At the r²SCAN level, Ru4Ni3 [C2/m] shows a minimum distance between any two atoms of 2.523 angstrom.